{"formula": "Ag3Al5", "sg": "Pmmm", "xc": "PET-MAD-S 1.6 (machine-learned potential)", "formation energy [eV per atom]": 0.01}
{"formula": "ordered W0.25Mo0.75Se2", "sg": "P-6m2, No. 187", "xc": "r²SCAN+D3(BJ)", "formation energy [eV per atom]": -0.72}